Q: What does r2SCAN+U+rVV10 shifted to the HSE06 gap give for RbTlFeBr4 (P2_1)?
A: The b-axis refractive index at 589 nm is 1.90, the index of refraction at 589 nm approximately perpendicular to the bc-plane is 1.92 and the RI at 589 nm (7° from the c axis) is 1.96.

Q: What does DFT (r2SCAN) give for LaPdAuGe2 (P4/nmm)?
A: The density of states at the Fermi energy is 0.36 per eV per atom.

Q: What does DFT (r2SCAN) give for a (01-15)-oriented surface of delafossite CuRhO2 (half a layer of Cu termination above RhO2)?
A: The Cu surface-atom displacement along the outward normal, referenced to the slab center is -0.73 Å.

Task: estimate the r2SCAN+rVV10 result for CsRb2SbI6 (R3).
Answer: modulus of the antimony nuclear quadrupole coupling e²Qq/h 3.34 MHz and frequency of the uppermost Sb NQR line 1.00 MHz